Computed values

formula	space group	theory	remark	result
altaite (lead telluride)	-	r2SCAN+rVV10	-	volume of the unit cell 273.4 Å³; number of atoms in the cell 8
orthorhombic Y4BiAs2	Cmcm	r2SCAN+rVV10	-	cell volume V (Z = 4) 770.3 Å³; volume per atom 27.51 Å³
Sr3Ca3Si10	C2	PET-OMat-S (machine-learned potential)	-	unit-cell volume (32 atoms) 738.8 Å³
CaPbSO6	P312	DFT (r2SCAN)	-	cell volume (9 atoms) 111.4 Å³
orthorhombic iron(II) oxide	Immm	r2SCAN+U	-	conventional cell volume (Z = 2) 40.84 Å³
L10 MnGa	-	DFT (PBE)	-	unit-cell volume 27.03 Å³; number of atoms in the cell 2
tetragonal bismuth oxyselenide	I4/mmm	r2SCAN+rVV10	-	conventional cell volume 183.4 Å³; number of atoms in the cell 10
rhodium	-	CHGNet 0.3.0 (machine-learned potential)	-	unit cell volume (4 atoms) 56.94 Å³
tetragonal YAlN2	P4/mmm	DFT (PBE)	-	cell volume V 48.88 Å³; number of formula units Z 1; volume per atom 12.22 Å³
hexagonal Zr2V	P-6m2	DFT (PBEsol)	-	cell volume 57.72 Å³; number of atoms in the cell 3
orthorhombic ordered Zn0.75Hg0.25S	Pmm2	hybrid DFT (HSE06)	-	unit-cell volume (8 atoms) 170.4 Å³
L12 TiCo3	Pm-3m	DFT (LDA)	doubtful	unit-cell volume (Z = 1) 42.47 Å³
trigonal Mo4W5	P-3m1	DFT (r2SCAN)	-	unit cell volume (Z = 1) 142.0 Å³
trigonal Cr2UO6	P-31m	DFT (r2SCAN)	-	unit cell volume 99.81 Å³; number of formula units Z 1
triclinic Ag2CdSnS2Se2	P1	DFT (PBEsol)	-	unit cell volume 611.1 Å³; number of formula units Z 3
trigonal selenium	P3_221	DFT (PBEsol)	-	volume of the unit cell (3 atoms) 71.89 Å³
trigonal Ca2YO3	P-3m1	DFT (r2SCAN)	-	volume of the unit cell (6 atoms) 82.33 Å³; volume per atom 13.72 Å³
orthorhombic Sr3SSe2	Immm	DFT (PBEsol)	-	volume of the unit cell (Z = 2) 344.1 Å³
monoclinic TaNbO5	P2/m	DFT (r2SCAN)	-	unit-cell volume 172.9 Å³; number of formula units Z 2
hexagonal BaPt	P6_3/mmc	r2SCAN+rVV10	-	unit-cell volume (Z = 2) 119.5 Å³
monoclinic Rh2Pt4In5Sn3	Pm	DFT (r2SCAN)	-	conventional cell volume 291.7 Å³; number of atoms in the cell 14
tetragonal TmFe4P2	P4_2/mnm	DFT (PBE)	-	cell volume V 175.1 Å³; number of formula units Z 2
orthorhombic BaPdTiS3	Cmcm	DFT (r2SCAN)	-	unit cell volume 496.1 Å³; number of atoms in the cell 24
tetragonal CaMgGe	P4/nmm	HSEsol	-	volume of the unit cell 139.4 Å³; number of formula units Z 2
orthorhombic TiV4B4P3	Amm2	r2SCAN+rVV10	-	unit cell volume (Z = 2) 254.9 Å³; volume per atom 10.62 Å³
monoclinic K2SnHfSe4	P2/m	SOGGA	-	conventional cell volume (Z = 1) 216.1 Å³
monoclinic Mo2SeS3	P2_1/m	r2SCAN+rVV10	-	cell volume V 225.1 Å³; number of formula units Z 2
rhombohedral PbCd3S3Se	R3m	N12	-	unit cell volume (hexagonal axes) 670.7 Å³; number of formula units Z 3
trigonal KBaVO4	P-3m1	DFT (r2SCAN)	-	volume of the conventional unit cell 250.2 Å³; number of formula units Z 2
TaGe9	Cmcm	DFT (r2SCAN)	-	conventional cell volume 3502 Å³; number of formula units Z 16; volume per atom 21.89 Å³
gold	-	DFT (PBEsol)	-	cell volume V 67.81 Å³; number of atoms in the cell 4
tetragonal Li2CuScO4	I-4m2	DFT (r2SCAN)	-	volume of the conventional unit cell 146.6 Å³; number of formula units Z 2